First-principles data

At the GGA-PBEsol level, the yttrium cobalt aluminum silicide YCoAlSi in Cmcm, orthorhombic shows a magnetic moment of 0.00 μB per formula unit.
According to TASK, EuNi2In2 intermetallic in C2/m, monoclinic (remark: another spin order may be lower) has a magnetic moment of 7.06 μB per formula unit.
At the GGA-PBE level, TaNiSn intermetallic in F-43m, cubic shows a magnetic moment of 0.00 μB per formula unit.
According to r²SCAN+rVV10, the potassium aluminum oxide KAlO2 in I-42d, tetragonal has a magnetic moment of 0.00 μB per formula unit.
According to GGA-PBEsol, Ca3Mg4Si4 in Immm has a magnetic moment of 0.00 μB per formula unit.
At the r²SCAN+rVV10 level, the manganese tantalum telluride MnTaTe4 in C2/m, monoclinic shows a magnetic moment of 4.04 μB per formula unit.
At the SCAN level, Ti2MnOs intermetallic in Fm-3m, cubic shows a magnetic moment of 0.51 μB per formula unit.
According to revPBE, MnFeNiAl intermetallic in F-43m, cubic has a magnetic moment of 4.0 μB per formula unit.
According to r²SCAN, the sodium palladium phosphide Na2Pd6P in Fm-3m, cubic has a magnetic moment of 0.00 μB per formula unit.
At the optB88-vdW level, Sc3FeRh2 intermetallic in P4/mmm, tetragonal shows a magnetic moment of 0.00 μB per formula unit.
According to LDA, CaAu3Ni2 intermetallic in P6/mmm, hexagonal has a magnetic moment of 0.00 μB per formula unit.
According to r²SCAN, the sodium osmium antimonide Na3Os2Sb5 in P21/c, monoclinic has a magnetic moment of 0.00 μB per formula unit.
At the GGA-PBEsol level, the strontium cobalt copper oxide Sr2Co2CuO5 in Amm2, orthorhombic (remark: another spin order may be lower) shows a magnetic moment of 3.46 μB per formula unit.
At the HSE level, marcasite-type OsP2 in Pnnm, orthorhombic shows a magnetic moment of 0.00 μB per formula unit.
According to r²SCAN, Mn3Fe3Si2P in P-62m, hexagonal has a magnetic moment of 13.97 μB per formula unit.
At the r²SCAN level, Hf2CoCuSn2 in Pmn21 shows a magnetic moment of 0.00 μB per formula unit.
According to r²SCAN+rVV10, Rb2CdZn5O7 in Pmn21 has a magnetic moment of 0.00 μB per formula unit.
According to HSEsol, CaAl2O4-II has a magnetic moment of 0.00 μB per formula unit.
At the r²SCAN+rVV10 level, β-Bi2Ti4O11 shows a magnetic moment of 0.00 μB per formula unit.
At the vdW-DF level, monoclinic NaNiO2 (remark: not the ground state) shows a magnetic moment of 0.00 μB per formula unit.
At the r²SCAN+rVV10 level, the potassium copper bromide K2CuBr3 in Pnma, orthorhombic shows a magnetic moment of 0.00 μB per formula unit.
According to r²SCAN+rVV10, the cobalt nickel copper arsenide Co2NiCu3As3 in C2/m, monoclinic (remark: the magnetic order is undecided) has a magnetic moment of 0.7 μB per formula unit.
At the r²SCAN level, Mg2Co3CuO6 in Pm (remark: not the ground state) shows a magnetic moment of 9.99 μB per formula unit.
At the r²SCAN level, Hf2Fe2Al intermetallic in Cmmm, orthorhombic shows a magnetic moment of 3.2 μB per formula unit.
At the r²SCAN level, the vanadium selenide VSe in P63/mmc, hexagonal shows a magnetic moment of 0.00 μB per formula unit.
At the GGA-PBEsol level, Ta2Ti3CN4 in P-6m2, hexagonal (remark: another spin order may be lower) shows a magnetic moment of 1.19 μB per formula unit.
At the r²SCAN+rVV10 level, the cesium thallium chloride Cs3Tl2Cl5 in I4/m, tetragonal shows a magnetic moment of 0.00 μB per formula unit.
At the r²SCAN level, FeGaGe in Fddd shows a magnetic moment of 1.94 μB per formula unit.
At the r²SCAN+rVV10 level, Co2Au2Se5 in P21/m shows a magnetic moment of 0.00 μB per formula unit.
According to r²SCAN, the zinc tantalum vanadium oxide Zn32Ta15VO72 in P3, trigonal has a magnetic moment of 0.00 μB per formula unit.
At the GGA-PBE level, Eu3O3Br2 in R-3m shows a magnetic moment of 19.00 μB per formula unit.
According to r²SCAN, the lithium selenide Li2Se in P63mc, hexagonal has a magnetic moment of 0.00 μB per formula unit.